Calculated properties

1. VWSn2 (Pmma): r2SCAN meta-GGA (remark: the magnetic order is undecided) magnetic moment 0.00 μB per formula unit
2. Ba(ClO3)2 (Fdd2): r²SCANh magnetic moment 0.00 μB per formula unit
3. Cu2ZnTiSe4 (Pmn21): r2SCAN meta-GGA magnetic moment 0.00 μB per formula unit
4. Tl3SbO3 (P31m): rev-vdW-DF2 magnetic moment 0.00 μB per formula unit
5. Gd2Fe2SiC (Immm): r2SCAN meta-GGA magnetic moment 0.00 μB per formula unit
6. YUO4 (I41/amd): HSE06 hybrid DFT magnetic moment 1.00 μB per formula unit
7. MnAuAg (I4mm): rMS-RPBEl magnetic moment 4.15 μB per formula unit
8. CaCdN (P4/nmm): r2SCAN meta-GGA magnetic moment 0.00 μB per formula unit